Computed values

| compound | symmetry | case | theory | total energy per atom referenced to zero strain [meV/atom] | τ [GPa] |
|---|---|---|---|---|---|
| Nb2WCN2 | Amm2 | +1.5% shear strain between [010] and [001] | PET-OMat-S (machine-learned potential) | 1.510 | 2.901 |